[rev-vdW-DF2] monoclinic Hf2WS4Se2 (Cm, #8): avg. NN distance at the W site (6 neighbors) = 2.480 angstrom